## BaGaF5 [#19], free carriers (electrons)
HSE06 + SOC results
Seebeck coefficient (1e+18 cm⁻³ doping, 900 K): -561 uV/K
Seebeck coefficient (1e+19 cm⁻³ doping, 900 K): -364 uV/K
Seebeck coefficient (1e+20 cm⁻³ doping, 900 K): -177 uV/K

## inverse perovskite Ba3SiO, at 300 K
r²SCAN+rVV10 results
cutoff frequency for 50% of the phonon heat transport in 100 nm grains: 52 1/cm
cutoff frequency for 90% of the phonon heat transport in 100 nm grains: 203 1/cm

## Hg3Te2S [#44]
r²SCAN+rVV10 results
remark: without spin-orbit coupling
calculated E_g: 0.00 eV

## LaMnN3 [#2]
r²SCAN shifted to the HSE06 gap results
calculated absorption onset energy minus bandgap: 0.07 eV
photon energy hν at the 10 per micron onset of direct absorption: 1.94 eV
direct contribution to the absorption coefficient at 589 nm: 11 per μm
ideal solar cell efficiency for a 0.5 μm thick absorber with direct absorption only: 28.6 %

## Cs2RbAg3Sb2 [#166]
r²SCAN+rVV10 results
effective mass of holes in the a–b plane: 1.0 mₑ
hole effective mass along the c axis: 0.87 mₑ

## Ge4Se3S [P-1], N on Se's site, site 2i at 0.3 0.81 0.85, in the growth that favours it most
r²SCAN+rVV10 with HSE06 band edges results
remark: further charges may be stable
formation energy in the +1 charge state with the Fermi level at the valence band maximum: 2.62 eV
formation energy in the 0 charge state with the Fermi level at the valence band maximum: 2.29 eV
formation energy in the -1 charge state with the Fermi level at the valence band maximum: 2.45 eV

## CaAu2Al2 [I4/mmm]
r²SCAN results
density of states at the Fermi level with spin-orbit coupling: 0.43 per eV per atom

## Ba2Sr5Au4 [#12]
r²SCAN results
N_5d(E_F) of Ba in states/(eV·Ba atom): 0.87
N_4d(E_F) of Sr in states/(eV·Sr atom): 0.48
N_5d(E_F) of Au in states/(eV·Au atom): 0.024

## Sr6Mn5O15 [#155]
r²SCAN+U results
phonon free energy F_ph(50 K): 61 meV/atom
phonon free energy F_ph(100 K): 59 meV/atom
phonon free energy F_ph(200 K): 48 meV/atom
phonon free energy F_ph(298 K): 30 meV/atom
phonon free energy F_ph(600 K): -64 meV/atom
phonon free energy F_ph(1000 K): -245 meV/atom

## Ca2Ag4Zn5 [#69]
r²SCAN results
N_3d(E_F) of Ca in states/(eV·Ca atom): 0.63
N_4d(E_F) of Ag in states/(eV·Ag atom): 0.034
N_3d(E_F) of Zn in states/(eV·Zn atom): 0.006

## Fe3Co [#65]
r²SCAN results
V_zz at the Co nucleus: 0.55 ×10²¹ V/m²
asymmetry parameter of the electric field gradient at Co: 0.91
magnitude of C_Q(Co): 5.63 MHz
highest nuclear quadrupole resonance frequency of cobalt: 1.10 MHz

## La4PdZn [F-43m]
r²SCAN results
V_zz at the Pd nucleus: 14.0 ×10²¹ V/m²
asymmetry parameter of the electric field gradient at Pd: 0.00
magnitude of C_Q(Pd): 223 MHz
highest nuclear quadrupole resonance frequency of palladium: 66.9 MHz
V_zz at the Zn nucleus: 1.17 ×10²¹ V/m²
asymmetry parameter of the electric field gradient at Zn: 0.00

## NaLi3Rh2O6 [#12]
r²SCAN results
magnetic moment: 0.17 Bohr magnetons per atom

## half-Heusler LiAuSb, (311) facet, top layer Au, then Li and, on the other side, top layer Sb, then Li
r²SCAN results
average surface formation energy: 0.27 J/m^2
isotropic part of the mean tensile surface stress: 0.0 N/m

## Ca2CuZn2As3 [#194]
r²SCAN results
slope of E_g versus pressure: 27.6 meV/GPa
calculated band gap volume deformation potential: -1.83 eV
calculated dE_g^dir/d ln V: -1.83 eV
bulk modulus (K): 66.4 GPa

## Y2Rh12Si7 [#147]
r²SCAN results
electronic DOS at the Fermi energy: 0.30 per eV per atom

## AgCuIn10S16 [#115]
r²SCAN results
mean Bader basin volume V_Bader of Ag: 22.7 Å3
mean Bader basin volume V_Bader of Cu: 15.2 Å3
mean Bader basin volume V_Bader of In: 16.0 Å3
mean Bader basin volume V_Bader of S: 27.0 Å3

## Hf2NbGe2 [#127]
r²SCAN results
mean net atomic charge of Hf from Bader analysis: 1.35 e
mean net atomic charge of Nb from Bader analysis: 0.34 e
mean net atomic charge of Ge from Bader analysis: -1.52 e

## In2PSb [R3m]
GGA-PBEsol results
formation energy: -0.09 eV per atom

## Cs2Hg2I4Br2·H2O [#7]
r²SCAN+rVV10 results
energy above the ground-state hull: 0.0 meV/atom
cohesive energy: 2.53 eV per atom
density ρ: 5.23 g/cm³
formation energy with SOC: -1.038 eV per atom

## Sr2MgAl [#225]
r²SCAN results
small-sphere absorption in water over the 400–700 nm range: 27 μm²/μm³
small-sphere absorption in water over the 700–1350 nm range: 8.0 μm²/μm³

## Ag2Au3Ga2 [#12]
r²SCAN results
elastic constant C11: 146 GPa
elastic constant C12: 85.6 GPa
elastic constant C13: 109 GPa
elastic constant C22: 92.6 GPa
elastic constant C23: 85.6 GPa
elastic constant C33: 183 GPa

## NiPt3B2 [C2/m], (010) surface, ending in NiPt3B2 over NiPt3B2
r²SCAN results
outward shift δz of outer Ni atoms with respect to mid-slab: -0.03 Å
outward shift δz of outer B atoms with respect to mid-slab: -0.12 Å

## CaCu2AgAl2 [#65]
r²SCAN results
magnitude of C_Q(Cu): 11.8 MHz
highest nuclear quadrupole resonance frequency of copper: 6.36 MHz
V_zz at the Ag nucleus: 10.1 ×10²¹ V/m²
asymmetry parameter of the electric field gradient at Ag: 0.61
V_zz at the Al nucleus: -2.14 ×10²¹ V/m²
asymmetry parameter of the electric field gradient at Al: 0.70